Computed values

HSE06 predicts that Ga2AlP3 in P3m1 has a calculated band gap of 2.27 eV.
r2SCAN+rVV10 predicts that AsP3 in Pm has a formation energy of 0.08 eV per atom.
r2SCAN+U+rVV10 shifted to the HSE06 gap gives C5H18N2O21Se6V3 in P1 a refractive index at long wavelengths of 1.78, an electronic permittivity of 3.18, a refractive index at 589 nm of 1.81, a birefringence at long wavelengths of 0.069, a birefringence at 589 nm of 0.073 and a Abbe number of 41.
PET-MAD-S 1.6 (machine-learned potential) gives Ba3Y4O9 in R3 (+2.4% biaxial strain in the (0001) plane) a volume of 17.7 Å³ per atom.
r2SCAN gives Hf2InP in R3m a colour CIELAB (L*) of 76, a colour CIELAB (a*) of 1, a colour CIELAB (b*) of 0.00 and a colour CIELAB (C*) of 1.
r2SCAN+rVV10 predicts that the (601) surface of ordered Hg0.5Cd0.5Te in Pbam has a surface energy of 0.28 J/m².
r2SCAN gives ZrCu4Zn5 in P4/mmm an electrons per atom (filled shells, Zr 4d) of 3.6, a band centre from the Fermi level (filled shells, Zr 4d) of -1.65 eV, an electrons per atom (filled shells, Cu 3d) of 9.8, a band centre from the Fermi level (filled shells, Cu 3d) of -3.36 eV, an electrons per atom (filled shells, Zn 3d) of 10 and a band centre from the Fermi level (filled shells, Zn 3d) of -7.59 eV.
r2SCAN predicts that NaCuZrTeSe2 in Cmcm has a field gradient Vzz (Te) of 2.65 ×10²¹ V/m², a field gradient's asymmetry (Te) of 0.11, a field gradient Vzz (Se) of 7.74 ×10²¹ V/m² and a field gradient's asymmetry (Se) of 0.48.